First-principles data

With DFT-r2SCAN, we obtain for hexagonal Mg2CoIn3 (P6_3/mmc, No. 194) an average QTAIM charge of Mg of 1.43 e, an average QTAIM charge of Co of -0.58 e and an average QTAIM charge of In of -0.76 e. Calculations on monoclinic Sr2CoScO5 (P2_1, No. 4) with r²SCAN+U yield an average QTAIM charge of Sr of 1.59 e, an average QTAIM charge of Co of 1.56 e, an average QTAIM charge of Sc of 2.04 e and an average QTAIM charge of O of -1.35 e. With DFT-r2SCAN, we obtain for orthorhombic Sc5InGa6 (Immm, No. 71) an average QTAIM charge of Sc of 1.36 e, an average QTAIM charge of In of -0.28 e and an average QTAIM charge of Ga of -1.09 e. Calculations on orthorhombic Mg3Pd2As2 (Pbcm, No. 57) with DFT-r2SCAN yield an average QTAIM charge of Mg of 1.62 e, an average QTAIM charge of Pd of -0.98 e and an average QTAIM charge of As of -1.45 e. With DFT-r2SCAN, we obtain for cubic Sr2NiPtZn6 (Fm-3m, No. 225) an average QTAIM charge of Sr of 1.39 e, an average QTAIM charge of Ni of -0.74 e, an average QTAIM charge of Pt of -1.49 e and an average QTAIM charge of Zn of -0.09 e. Calculations on monoclinic KDy(CO3)2 (C2/c, No. 15) with DFT-r2SCAN yield an average QTAIM charge of K of 0.89 e, an average QTAIM charge of Dy of 2.32 e, an average QTAIM charge of C of 2.37 e and an average QTAIM charge of O of -1.32 e. Calculations on orthorhombic Zr3Cu (Imm2, No. 44) with DFT-r2SCAN yield an average QTAIM charge of Zr of 0.49 e and an average QTAIM charge of Cu of -1.48 e. Calculations on monoclinic Ni3PdCu (C2/m, No. 12) with DFT-r2SCAN yield an average QTAIM charge of Ni of 0.08 e, an average QTAIM charge of Pd of -0.36 e and an average QTAIM charge of Cu of 0.12 e. With DFT-r2SCAN, we obtain for orthorhombic LaRuCu (Imma, No. 74) an average QTAIM charge of La of 1.20 e, an average QTAIM charge of Ru of -0.81 e and an average QTAIM charge of Cu of -0.39 e. Calculations on monoclinic FeAs2O6 (C2/m, No. 12) with r²SCAN+U yield an average QTAIM charge of Fe of 1.58 e, an average QTAIM charge of As of 2.89 e and an average QTAIM charge of O of -1.23 e. With r²SCAN+rVV10, we obtain for hexagonal BaCuSb (P-6m2, No. 187) an average QTAIM charge of Ba of 1.29 e, an average QTAIM charge of Cu of -0.24 e and an average QTAIM charge of Sb of -1.05 e. With r²SCAN+U+rVV10, we obtain for monoclinic TlCdVCl6 (C2/c, No. 15) an average QTAIM charge of Tl of 0.80 e, an average QTAIM charge of Cd of 1.23 e, an average QTAIM charge of V of 1.79 e and an average QTAIM charge of Cl of -0.64 e.